{"formula": "monoclinic Na4Li5(BO3)3", "sg": "C2/c", "case": "300 K", "xc": "DFT (r2SCAN)", "cubic force at classical thermal amplitudes (% of harmonic)": 16, "coherence contribution to lattice thermal conductivity in percent": 46}
{"formula": "rhombohedral HgP2", "sg": "R3m", "xc": "DFT (r2SCAN)", "remark": "signs depend on the cell's orientation", "SHG tensor component d22 [pm/V]": -269, "SHG tensor component d31 [pm/V]": 158, "SHG tensor component d33 [pm/V]": -52.3}
{"formula": "Y8CP3S3", "sg": "R-3m", "xc": "DFT (r2SCAN)", "band center ε_3p − E_F of occupied S states [eV]": -5.07}
{"formula": "orthorhombic CuBe2BS4", "sg": "Pmn21", "xc": "PBEsol, of the electrons alone, at long wavelengths", "refractive index": 2.605, "birefringence Δn": 0.031}
{"formula": "triclinic La8Cr3TiRu4O24", "sg": "P-1", "xc": "DFT (r2SCAN)", "theoretical density [g/cm^3]": 7.14, "signed distance to the hull of all other phases (positive above) [meV/atom]": 47, "cohesive energy of the solid [eV per atom]": 6.34, "electronic density of states at the Fermi level N(E_F) [per eV per atom]": 0.26}
{"formula": "orthorhombic CdZn4Te4S", "sg": "Imm2", "case": "Li(Cd) center", "xc": "hybrid DFT (HSE06)", "(−/0) acceptor level above the valence band [eV]": 0.05, "(−/0) acceptor level below the conduction band [eV]": 1.97}
{"formula": "trigonal NaPbScCl6", "sg": "P-31c", "xc": "hybrid DFT (HSE06)", "computed minimum direct band gap [eV]": 5.02, "computed band gap in the presence of spin-orbit coupling [eV]": 4.70, "computed smallest direct gap including spin–orbit coupling (SOC) [eV]": 4.70}
{"formula": "monoclinic Cs2In2O3", "sg": "P21/c", "xc": "DFT (r2SCAN)", "computed minimum direct band gap [eV]": 2.04}
{"formula": "orthorhombic RbNa2BO3", "sg": "Pmmn", "case": "free holes", "xc": "HSE06+SOC", "maximum power factor per unit relaxation time (PF/τ) at room temperature [×10¹⁰ W/(m K² s)]": 9.7, "maximum power factor per unit relaxation time (PF/τ) at 600 K [×10¹⁰ W/(m K² s)]": 21, "maximum power factor per unit relaxation time (PF/τ) at 900 K [×10¹⁰ W/(m K² s)]": 25}
{"formula": "orthorhombic In4Ga5Bi", "sg": "Pmmn", "xc": "DFT (r2SCAN)", "EFG tensor eigenvalue V_zz for Bi [×10²¹ V/m²]": 6.65, "EFG asymmetry parameter η at the Bi site": 0.14, "magnitude of the Bi quadrupole coupling constant [MHz]": 67.9, "position of the highest-frequency peak in the bismuth NQR spectrum [MHz]": 11.3}
{"formula": "tetragonal TiNb2Rh9", "sg": "P4/mmm", "xc": "DFT (r2SCAN)", "unscreened Drude plasma frequency ħω_p [eV]": 5.56, "smallest principal Drude plasma energy ħω_p [eV]": 5.20, "lowest plasmon excitation energy [eV]": 9.63, "solar absorptivity of the opaque material [%]": 35, "luminous transmittance of a 10 nm thick film [%]": 9, "spectral width of the hyperbolic regime [eV]": 0.00}
{"formula": "monoclinic CaLa2PtO6", "sg": "P21/c", "case": "electrons as charge carriers", "xc": "r2SCAN+SOC", "maximum power factor per unit relaxation time (PF/τ) at room temperature [×10¹⁰ W/(m K² s)]": 20, "maximum power factor per unit relaxation time (PF/τ) at 600 K [×10¹⁰ W/(m K² s)]": 32, "maximum power factor per unit relaxation time (PF/τ) at 900 K [×10¹⁰ W/(m K² s)]": 33}
{"formula": "tetragonal Ir3ZnIn2", "sg": "P4/mmm", "xc": "DFT (r2SCAN)", "imaginary part of the interband dielectric function at 3 eV": 13, "imaginary part of the interband dielectric function at 5 eV": 5.4}
{"formula": "orthorhombic GaB4P4Sb", "sg": "Imm2", "xc": "DFT (PBEsol)", "ΔH_f [eV per atom]": -0.11}
{"formula": "orthorhombic Au2GaAl6", "sg": "Immm", "xc": "DFT (r2SCAN)", "gold 5d occupation number per atom": 9.5, "band center ε_5d − E_F of occupied Au states [eV]": -6.64, "gallium 4s occupation number per atom": 1.0, "band center ε_4s − E_F of occupied Ga states [eV]": -7.63, "gallium 4p occupation number per atom": 2.7, "band center ε_4p − E_F of occupied Ga states [eV]": -3.89}
{"formula": "hexagonal La3NiAl3Si2", "sg": "P-62m", "xc": "DFT (r2SCAN)", "aluminum 3p occupation number per atom": 2.1, "band center ε_3p − E_F of occupied Al states [eV]": -2.99, "silicon 3p occupation number per atom": 2.9, "band center ε_3p − E_F of occupied Si states [eV]": -2.31}